According to r²SCAN+rVV10, Tl2PtI5 in Fmmm has a DOS at the Fermi level of 0.063 per eV per atom.
At the HSE06 level, SiTe in P-3m1 shows a computed electronic band gap Eg with SOC included of 0.00 eV. When SiTe (amorphous) is measured, the optical gap is 1.24 eV (mobility edge to mobility edge transition, pump-probe reflectivity).
At the r²SCAN+rVV10 level, PaSn2Se4 in Pbam shows an E above hull of 56 meV/atom, a cohesive energy Ec of 4.43 eV/atom, a crystal density of 6.03 g/cm^3 and a spin-orbit-corrected formation energy per atom of -0.912 eV/atom.
According to r²SCANh, Li16Tl15CuZn16S32 in P1 has a magnetic moment of 0.0 μ_B/atom.
According to r2SCAN, SrPt2ZnAl in I-4m2 has a shear modulus μ of 28.1 GPa, a Young's modulus (Y) of 77.1 GPa, a negative ratio of transverse to axial strain of 0.37, a crystal density of 9.59 g/cm^3, a bulk modulus of elasticity of 98.2 GPa and a universal elastic anisotropy index of 0.39.
According to r²SCAN + spin-orbit coupling, Na4BaPd3F12 in Im-3 has a magnitude of the valence-band spin splitting of 0.00 meV, a valence-band linear Rashba/Dresselhaus spin-splitting coefficient of 0.00 eV Å, a spin-orbit-induced spin splitting in the conduction band of 0.00 meV and a conduction band spin splitting parameter αc of 0.00 eV Å.
At the r2SCAN level, LiDySn in P63mc shows an absorptive part of the interband relative permittivity at 0.5 eV of 15, an absorptive part of the interband relative permittivity at 0.75 eV of 11, an absorptive part of the interband relative permittivity at 1 eV of 15, an absorptive part of the interband relative permittivity at 1.25 eV of 16, an absorptive part of the interband relative permittivity at 1.5 eV of 19 and an absorptive part of the interband relative permittivity at 2 eV of 22.
According to r2SCAN, YNi2Si3 in I4/mmm has a real part of the relative permittivity at 633 nm of -2.1 and an imaginary part of the dielectric constant at a wavelength of 633 nm of 13.
At the r2SCAN level, the (001) surface of CoCu3Al4 in P4/mmm (ending in Cu over Al, Cu, Al and Co) shows a WF of 4.1 eV.
According to r2SCAN, FeNi5Rh4 in C2/m has a μ0M of 1.01 T and a Fermi-level spin polarization of -52 %.
According to r²SCAN with HSE06 band edges, Al on Ta's site in AlTaO4 in Pbcn (in the growth that favours it most) (remark: further charges may be stable) has a defect formation energy of the 0 charge state for EF at the valence band edge of 3.64 eV, a defect formation energy of the -1 charge state for EF at the valence band edge of 4.39 eV and a defect formation energy of the -2 charge state for EF at the valence band edge of 6.16 eV.
According to r2SCAN, La2GeSi2 in C2/m has a 450 nm reflectance of 46 %, a 550 nm reflectance of 50 %, a 633 nm reflectance of 55 % and a 650 nm reflectance of 56 %.